* m-HfO₂, Lu_Hf-Fᵢ associate: HSE06 (remark: Lu_Hf–F_i(+1) can rearrange into a lower defect; the host may rearrange around Lu_Hf–F_i(+1); a lower state of Lu_Hf–F_i(+1) may be missing; Lu_Hf–F_i can rearrange into a lower defect) total magnetisation (charge state +1) 1 μ_B